compound, symmetry, system, method, K0 [GPa]
orthorhombic Ti3Sn, -, -, DFT-r2SCAN, 117
SrYSn6, P4/mmm, -, DFT-r2SCAN, 54
Mg2Sc6O, Fm-3m, -, MACE-MPA-0 (machine-learned potential), 71
IrAl2, Fm-3m, -, DFT-PBEsol, 149
TiTaNbAl, F-43m, -, PET-OMAD-S (machine-learned potential), 145
CaPbTeBr2, P2/m, -, rVV10, 23
Ru5Rh7, P3m1, -, DFT-r2SCAN, 304
Y2Ni2Ag3, Cmmm, -, DFT-r2SCAN, 88
Nb4AuC2S, P-6m2, -, DFT-r2SCAN, 203
ordered TiGa0.75Al0.25, Pmmm, -, DFT-r2SCAN, 127
TiNb2Ga3, Cmmm, on the lattice of TiV2Ga3, DFT-HSE06, 237
CeNiAl, P-62m, -, DFT-r2SCAN, 97